Cu substituting for Si in Co2Si (Pnma) (1 in 8) was studied in GGA-PBEsol, where its substitution energy equals 2.81 eV. Within PET-MAD-S 1.6 (machine-learned potential), Si substituting for Sn (next to 4 Ge) in SnGe (R-3m) (1 in 16) is found to have a substitution energy of 0.29 eV. Within LDA, a silicon-for-arsenic substitution (Si_As) (site 2 of 5) in In4Al3P2As5 (P1) (1 out of 10) (remark: doubtful: it includes the strain energy of another functional's geometry) is found to have a substitution energy of 1.57 eV. A lutetium-for-scandium substitution (Lu_Sc) in lanthanum scandium oxide LaSc2O4 (I41/amd) (1 out of 8) was studied in r²SCAN, where its substitution energy equals 0.12 eV. Within r²SCAN+SOC, a gold-for-arsenic substitution (Au_As) in Cu3AsS4 (P-43m) (1 out of 4) is found to have a substitution energy of 0.73 eV. Within WC, a manganese-for-vanadium substitution (Mn_V) in C15 TaV2 (Fd-3m) (1 out of 16) (remark: doubtful: it includes the strain energy of another functional's geometry) is found to have a substitution energy of -1.09 eV. A lead-for-tin substitution (Pb_Sn) in UAu2Sn intermetallic (R-3m) (1 out of 8) was studied in PET-OMat-S (machine-learned potential), where its substitution energy equals 0.58 eV. A silicon-for-phosphorus substitution (Si_P) (site 6 of 7) in In5Al3P7As (R3m) (1 out of 28) was studied in PET-OMat-S (machine-learned potential), where its substitution energy equals 1.51 eV. Pb substituting for Al in Fe6GaAl (P4/mmm) (1 in 4) was studied in GGA-PBEsol, where its substitution energy equals 2.48 eV. A beryllium-for-palladium substitution (Be_Pd) in palladium diselenide (PdSe2) (Pa-3) (1 out of 8) was studied in GGA-PBEsol, where its substitution energy equals 0.31 eV. Within LDA, a niobium-for-antimony substitution (Nb_Sb) in Sb2Se2Te (R-3m) (1 out of 14) (remark: doubtful: it includes the strain energy of another functional's geometry) is found to have a substitution energy of -0.20 eV. A gallium-for-zinc substitution (Ga_Zn) in UNi4Zn intermetallic (F-43m) (1 out of 4) was studied in r²SCAN+SOC (remark: doubtful: it includes the strain energy of another functional's geometry), where its substitution energy equals -0.17 eV. An antimony-for-phosphorus substitution (Sb_P) (next to 4 In) in In5GaP4As2 (P-4m2) (1 out of 8) was studied in r²SCAN+rVV10, where its substitution energy equals 0.64 eV. Ti substituting for Cr (site 2 of 2) in MgCr4S8 (R-3m) (1 in 8) was studied in MACE-MPA-0 (machine-learned potential), where its substitution energy equals -2.17 eV. Within MACE-MPA-0 (machine-learned potential), Cu substituting for Si in CsCl-type CoSi (Pm-3m) (1 in 16) is found to have a substitution energy of -0.32 eV. Within GGA-PBEsol, an arsenic-for-selenium substitution (As_Se) in Pb3S2Se (C2/c) (1 out of 6) (remark: doubtful) is found to have a substitution energy of 1.29 eV. A bromine-for-selenium substitution (Br_Se) (site 3 of 3) in ordered GaSe0.75S0.25 (Pmc21) (1 out of 12) was studied in rev-vdW-DF2 (remark: doubtful: it includes the strain energy of another functional's geometry), where its substitution energy equals 0.81 eV. Within r²SCAN, La substituting for Ba in BaPt4Si4 (I4/m) (1 in 4) is found to have a substitution energy of 0.06 eV. Within r²SCAN+rVV10+SOC, an iridium-for-antimony substitution (Ir_Sb) (3-fold site) in stibnite antimony trisulfide (1 out of 24) (remark: doubtful: it includes the strain energy of another functional's geometry) is found to have a substitution energy of 0.78 eV. Bi substituting for Se in cinnabar-type HgSe (P3221) (1 in 12) was studied in rev-vdW-DF2 (remark: doubtful), where its substitution energy equals 1.07 eV. A chlorine-for-fluorine substitution (Cl_F) in calcium silver fluoride CaAgF4 (I4/mcm) (1 out of 16) was studied in SevenNet-l3i5 (machine-learned potential), where its substitution energy equals 2.23 eV. A bismuth-for-platinum substitution (Bi_Pt) (site 1 of 2) in D024 TiPt3 (1 out of 24) was studied in MACE-MPA-0 (machine-learned potential), where its substitution energy equals 2.26 eV. A zirconium-for-copper substitution (Zr_Cu) in delafossite copper indium oxide (R-3m) (1 out of 13) was studied in r²SCAN+D3(BJ)-ATM, where its substitution energy equals -0.76 eV. Within LDA, a tungsten-for-antimony substitution (W_Sb) (site 2 of 2) in hexagonal GST-147 (P-3m1) (1 out of 16) (remark: doubtful: it includes the strain energy of another functional's geometry) is found to have a substitution energy of 2.15 eV. Within r²SCAN, Na substituting for Fe (next to 4 Fe and 4 Si) in Fe3Si (Fm-3m) (1 in 24) is found to have a substitution energy of 2.75 eV. A titanium-for-chromium substitution (Ti_Cr) in calcium chromium tantalum oxide Ca2CrTaO6 (C2/m) (1 out of 4) was studied in GGA-PBEsol (remark: not the ground state), where its substitution energy equals -2.55 eV. Na substituting for Ca in Ba2CaBiO6 (R-3) (1 in 4) was studied in HSE06 (remark: doubtful: it includes the strain energy of another functional's geometry), where its substitution energy equals 5.91 eV. A zinc-for-aluminum substitution (Zn_Al) in LiHfPtAl intermetallic (F-43m) (1 out of 8) was studied in r²SCAN, where its substitution energy equals 1.30 eV. An aluminum-for-silicon substitution (Al_Si) in manganese iron silicide Mn2FeSi (I4/mmm) (1 out of 8) was studied in MACE-MPA-0 (machine-learned potential), where its substitution energy equals 0.64 eV. A carbon-for-nitrogen substitution (C_N) (next to 5 In and 1 Sc) in ordered Sc0.5In0.5N (Pmma) (1 out of 16) was studied in GGA-PBEsol, where its substitution energy equals 3.22 eV. Within SevenNet-0 (machine-learned potential), a potassium-for-calcium substitution (K_Ca) in calcium copper oxide CaCu2O3 (Pmmn) (1 out of 8) is found to have a substitution energy of 3.44 eV. Within LDA, a phosphorus-for-sulfur substitution (P_S) in Y2S2Se (Immm) (1 out of 14) (remark: doubtful: it includes the strain energy of another functional's geometry) is found to have a substitution energy of 3.47 eV.